Computed values

At the r²SCAN level, lanthanum hexaboride in #221 shows a volume of the conventional unit cell (7 atoms) of 71.61 Å³.